Computed values

trigonal NiAg3In6 [P3m1, No. 156], neutral silver vacancy defect (site 3 of 3), 30-atom cell, from the pure elements by r2SCAN (remark: doubtful) → energy of formation -0.22 eV